DFT results

formula & symmetry & theory & result \\
\hline
Rb3K2I5 & C2/m & DFT-r2SCAN & net magnetic moment 0.00 μB/formula unit \\
Cd2SCl2 & I-42d & DFT-r2SCAN & total magnetic moment per formula unit 0.00 Bohr magnetons \\